Calculated properties

| formula | space group | method | result |
|---|---|---|---|
| CsRb2YI6 | No. 146 | GGA-PBEsol | conventional cell volume (hexagonal axes) 1557 Å³; number of formula units Z 3 |
| YbPt3B2 | No. 191 | TPSS | unit-cell volume (Z = 1) 82.91 Å³; volume per atom 13.82 Å³ |